| crystal | symmetry | system | method | result |
|---|---|---|---|---|
| Ba3Mn2S6 | Fmmm | - | PBEsol+DMFT | long-time d-shell moment in the paramagnet (maximum over sites) 3.650 Bohr magnetons; highest instantaneous on-site magnetic moment of the d electrons 3.817 Bohr magnetons |
| YTiAu2Ge2 | P3m1 | on the lattice of YScAu2Ge2 | PBEsol+DMFT | long-time d-shell moment in the paramagnet (maximum over sites) 0.782 Bohr magnetons; highest instantaneous on-site magnetic moment of the d electrons 1.780 Bohr magnetons; quasiparticle mass enhancement 1.582 |
| Ti2InAlC | P4/mmm | on the lattice of Sc2InAlC | PBEsol+DMFT | long-time d-shell moment in the paramagnet (maximum over sites) 0.310 Bohr magnetons; highest instantaneous on-site magnetic moment of the d electrons 1.643 Bohr magnetons; quasiparticle mass enhancement 1.281 |
| Ti3MoAl2 | P4/mmm | - | PBEsol+DMFT | long-time d-shell moment in the paramagnet (maximum over sites) 0.221 Bohr magnetons; highest instantaneous on-site magnetic moment of the d electrons 1.722 Bohr magnetons; quasiparticle mass enhancement 1.185 |
| hexagonal ZnTiO₃ | - | point defect Mg_Zn, substituted fraction x = 1/8 | PBEsol+DMFT | long-time d-shell moment in the paramagnet (maximum over sites) 0.032 Bohr magnetons; highest instantaneous on-site magnetic moment of the d electrons 1.175 Bohr magnetons |
| WCo₄Pt intermetallic | No. 216 | - | PBEsol+DMFT | long-time d-shell moment in the paramagnet (maximum over sites) 0.521 Bohr magnetons; highest instantaneous on-site magnetic moment of the d electrons 1.535 Bohr magnetons; quasiparticle mass enhancement 1.731 |
| Nb₄Au intermetallic | No. 69 | - | PBEsol+DMFT | long-time d-shell moment in the paramagnet (maximum over sites) 0.090 Bohr magnetons; highest instantaneous on-site magnetic moment of the d electrons 1.748 Bohr magnetons; quasiparticle mass enhancement 1.103 |
| CaScRh₂ intermetallic | No. 123 | - | PBEsol+DMFT | long-time d-shell moment in the paramagnet (maximum over sites) 0.043 Bohr magnetons; highest instantaneous on-site magnetic moment of the d electrons 1.082 Bohr magnetons; quasiparticle mass enhancement 1.053 |
| MgRh2In | Fm-3m | - | PBEsol+DMFT | long-time d-shell moment in the paramagnet (maximum over sites) 0.056 Bohr magnetons; highest instantaneous on-site magnetic moment of the d electrons 1.087 Bohr magnetons; quasiparticle mass enhancement 1.137 |
| Fe₈Ir intermetallic | No. 12 | - | PBEsol+DMFT | long-time d-shell moment in the paramagnet (maximum over sites) 1.919 Bohr magnetons; highest instantaneous on-site magnetic moment of the d electrons 2.407 Bohr magnetons |
| MnNi₃ intermetallic | No. 194 | - | PBEsol+DMFT | long-time d-shell moment in the paramagnet (maximum over sites) 3.310 Bohr magnetons; highest instantaneous on-site magnetic moment of the d electrons 3.523 Bohr magnetons |
| Mn₃Co₄Al intermetallic | No. 65 | under biaxial strain of +2.25% in the (001) plane | PBEsol+DMFT | long-time d-shell moment in the paramagnet (maximum over sites) 3.209 Bohr magnetons; highest instantaneous on-site magnetic moment of the d electrons 3.442 Bohr magnetons |